Calculated properties

formula	space group	system	functional	remark	result
molysite (FeCl3)	R-3	(10-14) surface, ending in FeCl2 over Cl	r2SCAN+U+rVV10	-	theoretical surface band gap 1.91 eV
Cs2PbBrCl3	I4mm, #107	-	r2SCAN shifted to the HSE06 gap+SOC	-	theoretical absorption onset relative to the band gap 0.00 eV; photon energy at which the direct absorption coefficient reaches 10 μm⁻¹ 3.76 eV; direct-transition absorption coefficient α(589 nm) 0.00 per μm; theoretical maximum power conversion efficiency of a 0.5 μm thick solar cell from direct absorption 15.3 %
Cu6SnWSe8	F-43m	-	r²SCAN	-	mean longitudinal optical phonon energy 22 meV
HfTeS	P-3m1, #164	-	r²SCAN	-	theoretical density 6.79 g/cm³; decomposition energy (negative if stable) 46 meV per atom; crystal binding energy relative to isolated atoms 5.23 eV atom⁻¹; Fermi-level density of states 0.22 per eV per atom
KLaP2S6	P21/c	-	r²SCAN	-	phonon free energy at 50 K 45 meV per atom; phonon free energy at 100 K 42 meV per atom; phonon free energy at 200 K 25 meV per atom; phonon free energy at 298 K -1 meV per atom; phonon free energy at 600 K -120 meV per atom; phonon free energy at 1000 K -336 meV per atom
triclinic ruthenium tetraphosphide (22-1) surface	-	2 P termination above Ru3P8	r²SCAN	-	theoretical surface band gap 0.40 eV
Zn2Sn2Sb3As	C2	at 300 K	r2SCAN+rVV10	-	median mean free path Λ of thermal energy carriers 200 nm; median v_g (heat carriers) 2.1 km/s; median phonon scattering time for heat-carrying modes 93 ps
Y4CoAl	F-43m, #216	-	r2SCAN+SOC	-	orbital magnetic moment of cobalt with spins along the a axis 0.030 μB
AgMnP2O7	P2_1/c, #14	-	r2SCAN+U	-	EFG tensor eigenvalue V_zz for Ag -7.17 ×10²¹ V/m²; asymmetry parameter of the electric field gradient at Ag 0.12; EFG tensor eigenvalue V_zz for Mn -5.40 ×10²¹ V/m²; asymmetry parameter of the electric field gradient at Mn 0.66; unsigned quadrupole coupling constant (QCC) of Mn 43.1 MHz; highest nuclear quadrupole resonance frequency of manganese 12.1 MHz
Ni3Pt	I4/mmm, #139	-	r2SCAN+SOC	-	orbital magnetic moment of platinum with spins along the a axis 0.118 μB
SC16 GaAs	Pa-3	holes	r2SCAN+SOC	The undoped crystal's own electrons and holes change the coefficient by 10 μV/K or more up to 10¹⁹ per cm³ at 300 K, up to 10¹⁹ at 600 K and up to 10²⁰ at 900 K, and the second set's often at heavier doping and lower temperature too. Those values, of which some even have their sign reversed, hang on the gap, and on giving electrons and holes the same relaxation time. r2SCAN can close a real gap	thermopower S with 1e+18 carriers/cm³ at 900 K -94 uV/K; thermopower S with 1e+19 carriers/cm³ at 900 K -40 uV/K; thermopower S with 1e+20 carriers/cm³ at 900 K 178 uV/K; thermopower S with 1e+21 carriers/cm³ at 900 K 87 uV/K
Zn5Ga	P-62m	-	r²SCAN	-	lightness in the CIE L*a*b* color space 89; CIE a* 0.00; CIELAB b* -4; chroma in the CIE L*a*b* colour space 4
Gd2Y2O4TeCl2	I4/mmm	-	Meep, on r2SCAN with the gap of HSE06	-	wire-grid PER at 193 nm 35.3 dB; TM transmittance of the wire-grid polarizer at 193 nm 24 %
Sr4BiPO	I4mm	-	r2SCAN+rVV10	-	bulk modulus 46 GPa
CaPdAl (010) surface	Pbcm, #57	Ca termination above Pd	r²SCAN	-	vacuum work function 2.85 eV
trigonal BaMg2Sb2(10-11) on a monoclinic LuNbO4(110) substrate	-	-	r2SCAN+rVV10 with HSE06 band edges	-	VBO (BaMg2Sb2 relative to LuNbO4) 3.92 eV; CBO (BaMg2Sb2 relative to LuNbO4) -0.11 eV
WPt6Cu	P4/mmm, #123	-	r²SCAN	-	mean interband ε″ (800–2500 nm) 62
ScMn2B2	I4/mmm, #139	transition: Néel	r2SCAN disordered spins	-	mean-field estimate of T_N from the spin-disordered state 1574 K
tetragonal TaO2(100)/TiSi2(010) (Fddd) interface	-	-	r2SCAN+rVV10	-	work per unit area to separate the interface into two free surfaces 1.73 J/m^2; shortest interatomic distance across the interface 1.74 Å; ΔΦ (TaO2 relative to TiSi2) 0.821 eV
VO(PO4) (vanadyl phosphate)	P4/n, #85	-	r2SCAN+rVV10	-	frequency of the highest phonon mode 1179 cm⁻¹; highest LO phonon frequency at Γ 1174 cm⁻¹; DOS-weighted average phonon frequency ω_av 507 cm⁻¹; first-moment Debye temperature 972 K; largest phonon DOS gap 226 cm⁻¹; zero-point energy correction 94.3 meV per atom
CaMoON2	P1, #1	-	r²SCAN	-	rigidity modulus 69.9 GPa; tensile modulus 177 GPa; Poisson's ratio ν 0.27; theoretical density 4.86 g/cm³; bulk modulus −V(∂P/∂V) 118 GPa; universal anisotropy factor A_U 0.87
Li15Mg9Pd11AgSn12	P3m1, #156	-	r2SCAN+rVV10	-	theoretical density 6.31 g/cm³; decomposition energy (negative if stable) 0 meV per atom; crystal binding energy relative to isolated atoms 3.37 eV atom⁻¹; Fermi-level density of states 0.28 per eV per atom
YPt2Li	I4/mmm, #139	-	BEEF-vdW	-	density of states N(E) averaged over approximately E_F ± 0.2 eV 0.367 states/eV per atom; Fermi velocity averaged over the Fermi surface 6.739 10⁵ m/s
Na2BSO4F3	P-1, #2	-	r²SCAN	-	specific heat capacity at constant volume c_V (T = 298 K) 0.882 kJ/(kg K)